Calculated properties

At the HSE06 + SOC level, Cd<sub>2</sub>GeP<sub>4</sub> (Pnma) shows an intrinsic a-axis thermopower at 600 K of 189 μV/K, an intrinsic a-axis thermopower at 900 K of 273 μV/K, an intrinsic S<sub>bb</sub>(600 K) of -898 μV/K, an intrinsic S<sub>bb</sub>(900 K) of -611 μV/K, a thermopower S (undoped, c direction, 600 K) of 34 μV/K and a thermopower S (undoped, c direction, 900 K) of -35 μV/K.
According to HSE06 + SOC, Cu2CdSiSe4 (Pmn21) has a Seebeck coefficient at zero doping and T = 900 K of -644 μV/K.
According to HSE06 + SOC, ScNbS<sub>4</sub> (C2/m) has an undoped Seebeck coefficient along the third-best conducting direction at 300 K of -13 μV/K, an undoped Seebeck coefficient along the third-best conducting direction at 600 K of 250 μV/K and an undoped Seebeck coefficient along the third-best conducting direction at 900 K of 320 μV/K.
At the r2SCAN + SOC level, MgCd<sub>2</sub>ZnSe<sub>4</sub> (I-4) shows an intrinsic a-axis thermopower at 900 K of -677 μV/K and a thermopower S (undoped, c direction, 900 K) of -668 μV/K.